DFT results

With r²SCAN+rVV10, we obtain for monoclinic BaSrGaGeN (space group P2_1/m) a linear pressure coefficient of Eg of -2.5 meV/GPa, a calculated V(dE_g/dV) of 0.12 eV, a calculated slope of the minimum direct gap vs. ln(V/V0) of 0.75 eV and a bulk modulus −V(∂P/∂V) of 48.3 GPa.

Calculations on rhombohedral LiErSe2 (space group R-3m) with DFT (r2SCAN) (remark: 4f levels left out) yield a linear pressure coefficient of Eg of -90.1 meV/GPa, a calculated V(dE_g/dV) of 4.03 eV and a bulk modulus −V(∂P/∂V) of 44.7 GPa.

With r²SCAN+U, we obtain for trigonal Ba3Fe2ZrO8 (space group P-3m1) a linear pressure coefficient of Eg of -10.3 meV/GPa, a calculated V(dE_g/dV) of 1.03 eV, a calculated slope of the minimum direct gap vs. ln(V/V0) of 0.57 eV, a volume scaling exponent of the magnetic moment of 0.06 and a bulk modulus −V(∂P/∂V) of 99.9 GPa.

With r²SCAN+rVV10, we obtain for In3ZrF7 (space group P1) a linear pressure coefficient of Eg of -191 meV/GPa, a calculated V(dE_g/dV) of 4.00 eV, a calculated slope of the minimum direct gap vs. ln(V/V0) of 3.91 eV and a bulk modulus −V(∂P/∂V) of 21.0 GPa.

With DFT (r2SCAN), we obtain for cubic Ca6PtO8 (space group Fm-3m) a linear pressure coefficient of Eg of 6.1 meV/GPa, a calculated V(dE_g/dV) of -0.69 eV, a calculated slope of the minimum direct gap vs. ln(V/V0) of -0.69 eV and a bulk modulus −V(∂P/∂V) of 113 GPa.

Calculations on trigonal ordered ZnSe0.8S0.2 (space group P3m1) with DFT (r2SCAN) yield a linear pressure coefficient of Eg of 57.5 meV/GPa, a calculated V(dE_g/dV) of -3.86 eV, a calculated slope of the minimum direct gap vs. ln(V/V0) of -3.86 eV and a bulk modulus −V(∂P/∂V) of 67.1 GPa.

Calculations on CsFeCl4 (space group Pnma) with r²SCAN+U+rVV10 yield a linear pressure coefficient of Eg of -69.5 meV/GPa, a calculated V(dE_g/dV) of 0.87 eV, a calculated slope of the minimum direct gap vs. ln(V/V0) of 0.87 eV, a volume scaling exponent of the magnetic moment of 0.03 and a bulk modulus −V(∂P/∂V) of 12.5 GPa.

Calculations on cubic HfO2 with DFT (r2SCAN) yield a linear pressure coefficient of Eg of 9.9 meV/GPa, a calculated V(dE_g/dV) of -2.69 eV, a calculated slope of the minimum direct gap vs. ln(V/V0) of -2.69 eV and a bulk modulus −V(∂P/∂V) of 271 GPa. Measurements on HfO2 (PbCl2 type, Pnma) find a bulk modulus of 340 GPa.

With r²SCAN+rVV10, we obtain for orthorhombic La3InTe6 (space group Cmc2_1) a linear pressure coefficient of Eg of -44.7 meV/GPa, a calculated V(dE_g/dV) of 1.75 eV, a calculated slope of the minimum direct gap vs. ln(V/V0) of 1.61 eV and a bulk modulus −V(∂P/∂V) of 39.0 GPa.

Calculations on CdSnO3 (space group Pnma) with DFT (r2SCAN) yield a linear pressure coefficient of Eg of 43.1 meV/GPa, a calculated V(dE_g/dV) of -8.01 eV, a calculated slope of the minimum direct gap vs. ln(V/V0) of -8.01 eV and a bulk modulus −V(∂P/∂V) of 186 GPa. In the lab, CdSnO3 (phase not stated) shows a bulk modulus of 185 GPa.

Calculations on monoclinic Ba5SrTe6 (space group C2/m) with r²SCAN+rVV10 yield a linear pressure coefficient of Eg of -62.0 meV/GPa, a calculated V(dE_g/dV) of 2.05 eV and a bulk modulus −V(∂P/∂V) of 33.0 GPa.

Calculations on hexagonal NH4In(HPO3)2 (space group P6_3mc) with r²SCAN+rVV10 yield a linear pressure coefficient of Eg of 97.4 meV/GPa, a calculated V(dE_g/dV) of -3.84 eV, a calculated slope of the minimum direct gap vs. ln(V/V0) of -3.84 eV and a bulk modulus −V(∂P/∂V) of 39.5 GPa.

With r²SCAN+rVV10, we obtain for triclinic C16H12N2O2 (space group P-1) a linear pressure coefficient of Eg of -88.5 meV/GPa, a calculated V(dE_g/dV) of 1.38 eV, a calculated slope of the minimum direct gap vs. ln(V/V0) of 0.91 eV and a bulk modulus −V(∂P/∂V) of 15.5 GPa.

With DFT (r2SCAN), we obtain for K3NaBe2F8 (space group P-3m1) a linear pressure coefficient of Eg of 155 meV/GPa, a calculated V(dE_g/dV) of -6.07 eV, a calculated slope of the minimum direct gap vs. ln(V/V0) of -5.99 eV and a bulk modulus −V(∂P/∂V) of 39.1 GPa.

Calculations on triclinic CaAgF6 (space group P-1) with DFT (r2SCAN) yield a linear pressure coefficient of Eg of 8.9 meV/GPa, a calculated V(dE_g/dV) of -0.36 eV, a calculated slope of the minimum direct gap vs. ln(V/V0) of -0.42 eV, a volume scaling exponent of the magnetic moment of 0.01 and a bulk modulus −V(∂P/∂V) of 41.0 GPa.

Calculations on triclinic C20H10CoN12 (space group P-1) with r²SCAN+rVV10 yield a linear pressure coefficient of Eg of -36.5 meV/GPa, a calculated V(dE_g/dV) of 0.49 eV, a calculated slope of the minimum direct gap vs. ln(V/V0) of 0.41 eV, a volume scaling exponent of the magnetic moment of -0.03 and a bulk modulus −V(∂P/∂V) of 13.4 GPa.

Calculations on cubic CuMg31O32 (space group Pm-3m) with DFT (r2SCAN) yield a linear pressure coefficient of Eg of -2.9 meV/GPa, a calculated V(dE_g/dV) of 0.48 eV and a bulk modulus −V(∂P/∂V) of 167 GPa.

With r²SCAN+U, we obtain for orthorhombic CrMoO4 (space group Cmmm) a linear pressure coefficient of Eg of -10.6 meV/GPa, a calculated V(dE_g/dV) of 2.52 eV, a calculated slope of the minimum direct gap vs. ln(V/V0) of 2.39 eV, a volume scaling exponent of the magnetic moment of 0.28 and a bulk modulus −V(∂P/∂V) of 238 GPa.

Calculations on YCrWO6 (space group P-31c) with r²SCAN+U yield a linear pressure coefficient of Eg of -8.1 meV/GPa, a calculated V(dE_g/dV) of 1.30 eV, a calculated slope of the minimum direct gap vs. ln(V/V0) of 1.64 eV, a volume scaling exponent of the magnetic moment of 0.11 and a bulk modulus −V(∂P/∂V) of 161 GPa.

With r²SCAN+rVV10, we obtain for monoclinic SnIr2S5 (space group P2/m) a linear pressure coefficient of Eg of -34.5 meV/GPa, a calculated V(dE_g/dV) of 1.37 eV, a calculated slope of the minimum direct gap vs. ln(V/V0) of 1.75 eV and a bulk modulus −V(∂P/∂V) of 39.6 GPa.

Calculations on rhombohedral Fe3B7O13I (space group R3c) with r²SCAN+U yield a linear pressure coefficient of Eg of -6.9 meV/GPa, a calculated V(dE_g/dV) of 1.04 eV, a calculated slope of the minimum direct gap vs. ln(V/V0) of 1.00 eV, a volume scaling exponent of the magnetic moment of 0.04 and a bulk modulus −V(∂P/∂V) of 150 GPa.

Calculations on monoclinic Bi2CuRuO6 (space group P2_1/c) with DFT (r2SCAN) yield a linear pressure coefficient of Eg of 5.0 meV/GPa, a calculated V(dE_g/dV) of -0.55 eV, a calculated slope of the minimum direct gap vs. ln(V/V0) of -1.51 eV, a volume scaling exponent of the magnetic moment of 0.11 and a bulk modulus −V(∂P/∂V) of 110 GPa.

Calculations on monoclinic YAuTe2 (space group Cm) with r²SCAN+rVV10 yield a linear pressure coefficient of Eg of -120 meV/GPa, a calculated V(dE_g/dV) of 3.85 eV, a calculated slope of the minimum direct gap vs. ln(V/V0) of 3.86 eV and a bulk modulus −V(∂P/∂V) of 32.1 GPa.

With DFT (r2SCAN), we obtain for NaRhGeO4 (space group Imma) a linear pressure coefficient of Eg of 17.6 meV/GPa, a calculated V(dE_g/dV) of -2.74 eV, a calculated slope of the minimum direct gap vs. ln(V/V0) of -3.31 eV and a bulk modulus −V(∂P/∂V) of 155 GPa.

Calculations on monoclinic MnGeF6 (space group P2_1/c) with r²SCAN+U yield a linear pressure coefficient of Eg of 5.6 meV/GPa, a calculated V(dE_g/dV) of -0.13 eV, a calculated slope of the minimum direct gap vs. ln(V/V0) of -0.14 eV, a volume scaling exponent of the magnetic moment of -0.01 and a bulk modulus −V(∂P/∂V) of 23.9 GPa.

Calculations on tetragonal AgHg2GaTe4 (space group I-42m) with r²SCAN+rVV10 yield a linear pressure coefficient of Eg of 66.3 meV/GPa, a calculated V(dE_g/dV) of -3.06 eV, a calculated slope of the minimum direct gap vs. ln(V/V0) of -3.06 eV and a bulk modulus −V(∂P/∂V) of 46.1 GPa.

With DFT (r2SCAN), we obtain for tetragonal ordered Hg0.5Zn0.5S2C2N2 (space group I-4) a linear pressure coefficient of Eg of -152 meV/GPa, a calculated V(dE_g/dV) of 0.94 eV, a calculated slope of the minimum direct gap vs. ln(V/V0) of 1.11 eV and a bulk modulus −V(∂P/∂V) of 6.2 GPa.

With DFT (r2SCAN), we obtain for trigonal Na2BaMg(PO4)2 (space group P-3) a linear pressure coefficient of Eg of 87.6 meV/GPa, a calculated V(dE_g/dV) of -7.58 eV, a calculated slope of the minimum direct gap vs. ln(V/V0) of -7.90 eV and a bulk modulus −V(∂P/∂V) of 86.6 GPa.

Calculations on orthorhombic CsFeS2 (space group Immm) with r²SCAN+rVV10 yield a linear pressure coefficient of Eg of -16.6 meV/GPa, a calculated V(dE_g/dV) of 0.32 eV, a calculated slope of the minimum direct gap vs. ln(V/V0) of 0.33 eV, a volume scaling exponent of the magnetic moment of 0.19 and a bulk modulus −V(∂P/∂V) of 19.5 GPa.

Calculations on C4H3NO3 (space group P21/c) with r²SCAN+rVV10 yield a linear pressure coefficient of Eg of -150 meV/GPa, a calculated V(dE_g/dV) of 2.92 eV, a calculated slope of the minimum direct gap vs. ln(V/V0) of 2.19 eV and a bulk modulus −V(∂P/∂V) of 19.5 GPa.

With DFT (r2SCAN), we obtain for monoclinic Ag3PtRh3O8 (space group C2/m) a linear pressure coefficient of Eg of 25.4 meV/GPa, a calculated V(dE_g/dV) of -3.47 eV, a calculated slope of the minimum direct gap vs. ln(V/V0) of -2.83 eV and a bulk modulus −V(∂P/∂V) of 137 GPa.

With DFT (r2SCAN), we obtain for Li5Pt2H9 (space group I4/mcm) a linear pressure coefficient of Eg of -63.2 meV/GPa, a calculated V(dE_g/dV) of 2.48 eV, a calculated slope of the minimum direct gap vs. ln(V/V0) of 1.13 eV and a bulk modulus −V(∂P/∂V) of 39.3 GPa.